Simulation summary

When HfNi2 (Fd-3m) (on the lattice of YNi2) is calculated with DFT (LDA), the magnetization M is 0.00 μB/atom.

When LaBiAl2O6 (R3) is calculated with DFT (r2SCAN), the magnetization M is 0.00 μB/atom.

When K2FeSiO4 (Pc) is calculated with r2SCAN+U, the magnetization M is 0.00 μB/atom.

We ran DFT (r2SCAN) on ZnIn2SnN4 (I-42m) and found that its magnetization M is 0.00 μB/atom.

We ran DFT (r2SCAN) on Sr2Bi3 (Pnna) and found that its magnetization M is 0.00 μB/atom.

When potassium sodium hexafluorosilicate (P4/nmm) is calculated with DFT (r2SCAN), the magnetization M is 0.00 μB/atom.

When Sr2NiIrO5 (P4/mmm) is calculated with DFT (r2SCAN), the magnetization M is 0.33 μB/atom.

When W2RuRhB2 (Amm2) is calculated with DFT (r2SCAN), the magnetization M is 0.00 μB/atom.

When RbReO3 (Pm-3m) is calculated with DFT (PBEsol), the magnetization M is 0.00 μB/atom.

When Nb2BiH2Te (R3m) is calculated with DFT (PBE), the magnetization M is 0.00 μB/atom.

When ZrSiP2N6 (C2/c) is calculated with DFT (r2SCAN), the magnetization M is 0.00 μB/atom.

We ran r2SCAN+U on beryllium ferrite (Fd-3m) and found that its magnetization M is 1.43 μB/atom.

We ran DFT (PBE) on Ta3Mo2Ga3C (P63/mcm) and found that its magnetization M is 0.00 μB/atom.

When SrZn(CN2)2 (I-42d) is calculated with DFT (PBEsol), the magnetization M is 0.00 μB/atom.

We ran r2SCAN+rVV10 on SrY4Pt4Au (Cmcm) and found that its magnetization M is 0.00 μB/atom.

When Cs3RbI4 (Pm-3m) is calculated with r2SCAN+rVV10, the magnetization M is 0.00 μB/atom.

When CsNi2Se3 (R-3m) is calculated with r2SCAN+rVV10, the magnetization M is 0.00 μB/atom.

When scandium aluminate perovskite (Pnma) is calculated with DFT (r2SCAN), the magnetization M is 0.00 μB/atom.

When LiBaSF (P4/nmm) is calculated with DFT (r2SCAN), the magnetization M is 0.00 μB/atom.

We ran DFT (r2SCAN) on TcAl (P4/mmm) and found that its magnetization M is 0.00 μB/atom.

When TaN2H (Pnma) is calculated with r2SCAN+D4, the magnetization M is 0.00 μB/atom.

When Y2Bi4Se9 (C2/m) is calculated with r2SCAN+rVV10, the magnetization M is 0.00 μB/atom.

We ran DFT (PBE) on Ag2FeNbO6 (R3) and found that its magnetization M is 0.00 μB/atom.

We ran DFT (r2SCAN) on KLa4BiSe8 (I-4) and found that its magnetization M is 0.00 μB/atom.